* Mn$_6$OF$_{11}$ (Cm, #8): r2SCAN+U shifted to the HSE06 gap computed absorption edge offset above E$_g$ 0.22 eV, threshold energy for direct absorption of 10 per micrometer 2.06 eV, direct optical absorption coefficient α at λ = 589 nm 9.1 per μm, ideal solar cell efficiency for a 0.5 μm thick absorber with direct absorption only 15.9 %
* lanthanum yttrium chromium nitride LaYCrN$_4$ (P2$_1$/m, #11): r2SCAN shifted to the HSE06 gap computed absorption edge offset above E$_g$ 0.43 eV, threshold energy for direct absorption of 10 per micrometer 3.10 eV, direct optical absorption coefficient α at λ = 589 nm 0.00 per μm, ideal solar cell efficiency for a 0.5 μm thick absorber with direct absorption only 7.2 %
* CuPO$_4$ (P2$_1$/c, #14): r2SCAN shifted to the HSE06 gap computed absorption edge offset above E$_g$ 0.17 eV, threshold energy for direct absorption of 10 per micrometer 1.98 eV, direct optical absorption coefficient α at λ = 589 nm 12 per μm, ideal solar cell efficiency for a 0.5 μm thick absorber with direct absorption only 23.5 %
* platinum tin sulfide PtSn$_3$S$_8$ (R-3m, #166): r2SCAN+rVV10 shifted to the HSE06 gap computed absorption edge offset above E$_g$ 0.52 eV, threshold energy for direct absorption of 10 per micrometer 3.04 eV, direct optical absorption coefficient α at λ = 589 nm 0.016 per μm, ideal solar cell efficiency for a 0.5 μm thick absorber with direct absorption only 12.4 %
* terbium hafnium sulfide Tb$_2$HfS$_5$ (Pnma, #62): r2SCAN shifted to the HSE06 gap (remark: 4f levels left out) computed absorption edge offset above E$_g$ 0.55 eV, threshold energy for direct absorption of 10 per micrometer 3.25 eV, direct optical absorption coefficient α at λ = 589 nm 0.17 per μm, ideal solar cell efficiency for a 0.5 μm thick absorber with direct absorption only 11.4 %
* yttrium manganese indium selenide YMnInSe$_3$ (P2$_1$/m, #11): r2SCAN+rVV10 shifted to the HSE06 gap computed absorption edge offset above E$_g$ 0.61 eV, threshold energy for direct absorption of 10 per micrometer 2.78 eV, direct optical absorption coefficient α at λ = 589 nm 0.00 per μm, ideal solar cell efficiency for a 0.5 μm thick absorber with direct absorption only 11.4 %
* sodium lithium iridium fluoride NaLiIrF$_6$ (P-31c, #163): r2SCAN shifted to the HSE06 gap computed absorption edge offset above E$_g$ 0.08 eV, threshold energy for direct absorption of 10 per micrometer 5.43 eV, direct optical absorption coefficient α at λ = 589 nm 0.00 per μm, ideal solar cell efficiency for a 0.5 μm thick absorber with direct absorption only 5.9 %
* sodium tin sulfide Na$_2$Sn$_2$S$_3$ (Cm, #8): r2SCAN+rVV10 shifted to the HSE06 gap computed absorption edge offset above E$_g$ 0.15 eV, threshold energy for direct absorption of 10 per micrometer 2.67 eV, direct optical absorption coefficient α at λ = 589 nm 1.8 per μm, ideal solar cell efficiency for a 0.5 μm thick absorber with direct absorption only 19.1 %
* silver indium gallium selenide AgIn$_4$GaSe$_8$ (P-42m, #111): r2SCAN+rVV10 shifted to the HSE06 gap computed absorption edge offset above E$_g$ 0.15 eV, threshold energy for direct absorption of 10 per micrometer 2.83 eV, direct optical absorption coefficient α at λ = 589 nm 4.3 per μm, ideal solar cell efficiency for a 0.5 μm thick absorber with direct absorption only 27.5 %
* potassium calcium zirconium selenide K$_2$CaZrSe$_4$ (P2/m, #10): r2SCAN+rVV10 shifted to the HSE06 gap computed absorption edge offset above E$_g$ 0.22 eV, threshold energy for direct absorption of 10 per micrometer 2.90 eV, direct optical absorption coefficient α at λ = 589 nm 2.5 per μm, ideal solar cell efficiency for a 0.5 μm thick absorber with direct absorption only 23.3 %
* rubidium manganese iron oxide RbMn$_3$FeO$_8$ (Cm, #8): r2SCAN+U shifted to the HSE06 gap computed absorption edge offset above E$_g$ 0.25 eV, threshold energy for direct absorption of 10 per micrometer 3.30 eV, direct optical absorption coefficient α at λ = 589 nm 0.00 per μm, ideal solar cell efficiency for a 0.5 μm thick absorber with direct absorption only 5.6 %
* cesium potassium gold oxide Cs$_2$K$_2$Au$_2$O (C2/m, #12): r2SCAN shifted to the HSE06 gap computed absorption edge offset above E$_g$ 0.40 eV, threshold energy for direct absorption of 10 per micrometer 2.67 eV, direct optical absorption coefficient α at λ = 589 nm 0.00 per μm, ideal solar cell efficiency for a 0.5 μm thick absorber with direct absorption only 15.2 %
* strontium titanium oxide Sr$_5$Ti$_5$O$_{13}$ (P-1, #2): r2SCAN+U shifted to the HSE06 gap computed absorption edge offset above E$_g$ 0.27 eV, threshold energy for direct absorption of 10 per micrometer 1.68 eV, direct optical absorption coefficient α at λ = 589 nm 15 per μm, ideal solar cell efficiency for a 0.5 μm thick absorber with direct absorption only 20.2 %
* WMo$_3$Te$_2$Se$_6$ (P-6m2, #187): r2SCAN shifted to the HSE06 gap + SOC computed absorption edge offset above E$_g$ 0.56 eV, threshold energy for direct absorption of 10 per micrometer 1.78 eV, direct optical absorption coefficient α at λ = 589 nm 17 per μm, ideal solar cell efficiency for a 0.5 μm thick absorber with direct absorption only 14.3 %
* FeP4 (C2/c): r2SCAN shifted to the HSE06 gap computed absorption edge offset above E$_g$ 0.22 eV, threshold energy for direct absorption of 10 per micrometer 2.18 eV, direct optical absorption coefficient α at λ = 589 nm 8.5 per μm, ideal solar cell efficiency for a 0.5 μm thick absorber with direct absorption only 24.3 %
* Rb2SnTe3 (P-1): r2SCAN+rVV10 shifted to the HSE06 gap computed absorption edge offset above E$_g$ 0.28 eV, threshold energy for direct absorption of 10 per micrometer 2.15 eV, direct optical absorption coefficient α at λ = 589 nm 4.3 per μm, ideal solar cell efficiency for a 0.5 μm thick absorber with direct absorption only 18.4 %
* rubidium strontium cadmium fluoride RbSr$_2$CdF$_8$ (Pmmm, #47): r2SCAN shifted to the HSE06 gap computed absorption edge offset above E$_g$ 0.51 eV, threshold energy for direct absorption of 10 per micrometer 5.61 eV, direct optical absorption coefficient α at λ = 589 nm 0.00 per μm, ideal solar cell efficiency for a 0.5 μm thick absorber with direct absorption only 4.4 %
* lithium strontium bismuth oxide LiSr$_2$BiO (P4/mmm, #123): r2SCAN shifted to the HSE06 gap computed absorption edge offset above E$_g$ 0.21 eV, threshold energy for direct absorption of 10 per micrometer 2.00 eV, direct optical absorption coefficient α at λ = 589 nm 12 per μm, ideal solar cell efficiency for a 0.5 μm thick absorber with direct absorption only 11.8 %
* lithium barium plutonium oxide Li$_2$Ba$_2$PuO$_6$ (R-3m, #166): r2SCAN shifted to the HSE06 gap computed absorption edge offset above E$_g$ 0.15 eV, threshold energy for direct absorption of 10 per micrometer 4.20 eV, direct optical absorption coefficient α at λ = 589 nm 0.00 per μm, ideal solar cell efficiency for a 0.5 μm thick absorber with direct absorption only 3.7 %
* AlWO4 (P21/c): r2SCAN+U shifted to the HSE06 gap computed absorption edge offset above E$_g$ 0.38 eV, threshold energy for direct absorption of 10 per micrometer 3.25 eV, direct optical absorption coefficient α at λ = 589 nm 1.5 per μm, ideal solar cell efficiency for a 0.5 μm thick absorber with direct absorption only 13.0 %
* cesium niobium fluoride Cs$_2$NbF$_6$ (C2/m, #12): r2SCAN shifted to the HSE06 gap computed absorption edge offset above E$_g$ 0.06 eV, threshold energy for direct absorption of 10 per micrometer 8.07 eV, direct optical absorption coefficient α at λ = 589 nm 0.00 per μm, ideal solar cell efficiency for a 0.5 μm thick absorber with direct absorption only 2.2 %
* YAgSnTe3 (P21/m): r2SCAN+rVV10 shifted to the HSE06 gap computed absorption edge offset above E$_g$ 0.65 eV, threshold energy for direct absorption of 10 per micrometer 2.12 eV, direct optical absorption coefficient α at λ = 589 nm 9.0 per μm, ideal solar cell efficiency for a 0.5 μm thick absorber with direct absorption only 19.0 %
* C$_{19}$H$_{15}$ClN$_2$O (P-1, #2): r2SCAN+rVV10 shifted to the HSE06 gap computed absorption edge offset above E$_g$ 0.01 eV, threshold energy for direct absorption of 10 per micrometer 3.04 eV, direct optical absorption coefficient α at λ = 589 nm 0.00 per μm, ideal solar cell efficiency for a 0.5 μm thick absorber with direct absorption only 3.3 %
* tungsten telluride WTe$_2$ (P-6m2, #187): r2SCAN+rVV10 shifted to the HSE06 gap computed absorption edge offset above E$_g$ 0.08 eV, direct optical absorption coefficient α at λ = 589 nm 22 per μm, ideal solar cell efficiency for a 0.5 μm thick absorber with direct absorption only 30.8 %
* Gd$_4$Te$_3$Se$_4$ (C2/m, #12): r2SCAN+rVV10 shifted to the HSE06 gap computed absorption edge offset above E$_g$ 0.14 eV, threshold energy for direct absorption of 10 per micrometer 2.70 eV, direct optical absorption coefficient α at λ = 589 nm 0.00 per μm, ideal solar cell efficiency for a 0.5 μm thick absorber with direct absorption only 16.2 %
* thallium mercury fluoride TlHgF$_6$ (P-1, #2): r2SCAN+rVV10 shifted to the HSE06 gap computed absorption edge offset above E$_g$ 0.06 eV, threshold energy for direct absorption of 10 per micrometer 2.05 eV, direct optical absorption coefficient α at λ = 589 nm 17 per μm, ideal solar cell efficiency for a 0.5 μm thick absorber with direct absorption only 19.6 %
* AgScTe2 (P-3m1): r2SCAN+rVV10 shifted to the HSE06 gap computed absorption edge offset above E$_g$ 0.85 eV, threshold energy for direct absorption of 10 per micrometer 1.74 eV, direct optical absorption coefficient α at λ = 589 nm 30 per μm, ideal solar cell efficiency for a 0.5 μm thick absorber with direct absorption only 11.0 %
* Sr2H2Po (I4/mmm): r2SCAN shifted to the HSE06 gap computed absorption edge offset above E$_g$ 0.76 eV, threshold energy for direct absorption of 10 per micrometer 3.31 eV, direct optical absorption coefficient α at λ = 589 nm 0.00 per μm, ideal solar cell efficiency for a 0.5 μm thick absorber with direct absorption only 7.6 %
* Ca$_5$GeSb$_2$ (Pnma, #62): r2SCAN+rVV10 shifted to the HSE06 gap computed absorption edge offset above E$_g$ 0.51 eV, threshold energy for direct absorption of 10 per micrometer 1.64 eV, direct optical absorption coefficient α at λ = 589 nm 25 per μm, ideal solar cell efficiency for a 0.5 μm thick absorber with direct absorption only 14.9 %
* rubidium potassium iron sulfide RbKFe$_4$S$_6$ (Amm2, #38): r2SCAN shifted to the HSE06 gap computed absorption edge offset above E$_g$ 0.00 eV, threshold energy for direct absorption of 10 per micrometer 2.59 eV, direct optical absorption coefficient α at λ = 589 nm 0.00 per μm, ideal solar cell efficiency for a 0.5 μm thick absorber with direct absorption only 12.4 %
* Cs2US4 (I4/mmm): r2SCAN shifted to the HSE06 gap + SOC computed absorption edge offset above E$_g$ 0.03 eV, threshold energy for direct absorption of 10 per micrometer 1.39 eV, direct optical absorption coefficient α at λ = 589 nm 12 per μm, ideal solar cell efficiency for a 0.5 μm thick absorber with direct absorption only 31.2 %
* Mn$_4$(PO$_4$)$_3$ (Cc, #9): r2SCAN+U shifted to the HSE06 gap computed absorption edge offset above E$_g$ 0.24 eV, threshold energy for direct absorption of 10 per micrometer 2.07 eV, direct optical absorption coefficient α at λ = 589 nm 15 per μm, ideal solar cell efficiency for a 0.5 μm thick absorber with direct absorption only 21.9 %